With r2SCAN, we obtain for PtSi64 (R-3m) a B0 of 97 GPa.

Calculations on orthorhombic Cs1 F6 Pd1 Zn1 (Imma) with r2SCAN yield an electron DOS effective mass of 7.8 m_0, a 300 K effective density of conduction-band states NC of 5.5e+20 per cm³, an E(next same-spin CB) − E(lowest CB) of 0.00 eV, an effective mass of a hole (m*h) of 2.5 m_0, a hole density-of-states effective mass of 5.8 m_0 and an effective DOS Nv (T = 300 K) of 3.5e+20 per cm³.

With HISS, we obtain for orthorhombic ordered Be2Zr0.5Ti0.5 (Immm) (+1% biaxial strain in the (001) plane) a density of states within about 0.2 eV of the Fermi energy of 0.369 states/eV per atom.

With HISS, we obtain for tetragonal Ge1 La2 Ni3 Pt1 Si3 (P-4m2) a mean atomic volume of 16.5 A^3/atom.

Calculations on the MoO3(100)/LaCuO2(01-12) interface with r2SCAN+rVV10 yield an interface separation energy of 0.58 J m⁻², a minimum distance across the interface d_min of 2.53 Å and an interfacial dipole shift of 1.95 eV.

With r2SCAN, we obtain for B27-TiB a magnetic moment per atom of 0.00 μ_B/atom.

With PET-OMAD-S (machine-learned potential), we obtain for tetragonal Ag1 Au1 Bi4 (P4/mmm) a softest optical mode frequency at q = 0 (negative if unstable) of 39.35 cm⁻¹.

Calculations on Cs2Ce2NpS6 (C2/m) with r2SCAN+rVV10 yield an effective DOS Nv (T = 300 K) of 8.1e+20 per cm³, a splitting between the top valence band and the next same-spin band of 0.00 eV and an energy separation between the spin-up and spin-down valence-band maxima of 1.97 eV.

With mBEEF, we obtain for Pt2Pd3Si4 (P3m1) a ΔHf of -0.39 eV atom⁻¹.

Calculations on tetragonal Fe5 Ni2 (I4/mmm) with r2SCAN yield a Fe 3d orbital occupancy per atom of 6.7, an occupied Fe 3d band center relative to the Fermi level of -2.62 eV, a Ni 3d orbital occupancy per atom of 8.8 and an occupied Ni 3d band center relative to the Fermi level of -2.42 eV.

With PET-MAD-S 1.6+D3(BJ) (machine-learned potential), we obtain for triclinic ordered Ca0.5Sr0.5PTe1.5Se1.5 (P1) a VRH shear modulus G of 9.14 GPa, a modulus of elasticity (Hill average) of 24.42 GPa and a Poisson's ratio (Hill) of 0.335.

Calculations on cubic Ca3 Cu4 Zn4 (I-43m) with r2SCAN yield an electron–phonon coupling constant λ of 0.24, a relative contribution of the three lowest phonon branches to λ of 23 %, a Tc of 0.00 K, an anisotropic superconducting transition temperature of 0.00 K, a Sommerfeld constant γ including the electron-phonon factor (1 + λ) of 10 mJ/(K² mol of formula units) and a total density of states at EF (spin up + spin down) of 0.32 per eV per atom.

With r2SCAN with HSE06 band edges, we obtain for an As-on-Sb substitution (As_Sb) in tetragonal Fe1 Pt1 Sb2 Ti2 (I-42d) (in the growth that favours it most) a formation energy in the 0 charge state with the Fermi level at the valence band maximum of 0.48 eV.

Calculations on rhombohedral As1 K1 Li2 (R3m) with PBEsol yield a ΔHf of -0.57 eV atom⁻¹.

Calculations on Li2AgCrCl6 (R3) with r2SCAN+U yield an opposite-spin valence band edge below the VBM of 0.07 eV and an opposite-spin conduction band edge above the CBM of 1.18 eV.

With r2SCAN, we obtain for hexagonal B2 Co3 Ho1 (P6/mmm) an unscreened Drude plasma energy of 3.03 eV, a lowest bulk plasmon energy of 13.87 eV, a −ε′/ε″ (633 nm) of 0.06, a solar absorptance of an opaque sample of 44 %, a T_vis of a 10 nm film of 25 % and a ⟨ε2^inter⟩ (800–2500 nm) of 34.